Within DFT-r2SCAN, TaS2 in P21/c is found to have a ⟨dNN⟩ (S site, 3-fold coordination) of 2.471 angstrom.